Simulation summary

crystal & theory & band offset VBM(film) − VBM(substrate) [eV] & band offset CBM(film) − CBM(substrate) [eV] \\
\hline
F-43m BeTe(110) on I4/mmm K2HgO2(001) & r2SCAN+rVV10 with HSE06 band edges & -1.03 & -1.93 \\
tetragonal ZrO$_{2}$(101) on a Sb$_{2}$Te$_{3}$(0001) substrate & r2SCAN+rVV10 with HSE06 band edges & -3.11 & 2.37 \\
P42/mnm GeO2(100) on P4/nmm ThOS(001) & r2SCAN+rVV10 with HSE06 band edges & -2.57 & -0.669 \\
Ag$_{2}$SiS$_{3}$(001) on a BaSnO$_{3}$(100) substrate & r2SCAN+rVV10 with HSE06 band edges & 1.36 & 1.28 \\